Calculated properties

Q: What does DFT (r2SCAN) give for BiGaAu₄ in C2/m?
A: The average Au Bader charge is -0.35 e, the average Ga Bader charge is 0.74 e and the average Bi Bader charge is 0.65 e.